Computed values

compound  symmetry  functional  result
MgPtIn2  Fm-3m  DFT (r2SCAN)  conventional cell volume (16 atoms) 307.5 Å³
Ag1 Au4 Sr1  F-43m  revTPSS  conventional cell volume 481.8 Å³; number of formula units Z 4
Ca1 Mg5 N6 O2 Ta2  Pc  DFT (r2SCAN)  conventional cell volume (32 atoms) 339.2 Å³; volume per atom 10.60 Å³
As3 Ba2 Fe2 Rh2 Sb1  C2  MS-B86bl  conventional cell volume 430.3 Å³; number of formula units Z 2